We ran DFT-HSE06 on RbBeScTe3 in Cmcm, orthorhombic and found that its calculated minimum vertical gap between the valence and conduction bands is 1.70 eV, its calculated Eg^SOC is 1.39 eV and its calculated direct gap Eg,dir with spin-orbit coupling included is 1.47 eV.

We ran r2SCAN+rVV10 shifted to the HSE06 gap on KBrCl3 in P1, triclinic and found that its refractive index in the long-wavelength limit is 1.95, its electronic contribution to the dielectric constant is 3.81, its RI at 589 nm is 2.05, its long-wavelength birefringence is 0.690, its optical birefringence at 589 nm is 0.825 and its Abbe number (νd) is 12.

We ran DFT-r2SCAN on Y5S6 in C2/m and found that its mean atomic volume is 22.8 Å³/atom.

When Nb3AlC in Cmcm, orthorhombic is calculated with PBEsol+DMFT at 600 K with a fixed double counting, the spectral weight on magnetic ions normalised to the total at the poorer edge of the DMFT energy gap, assigned 0 if there is no gap or a broad band sets it is 0.00 %.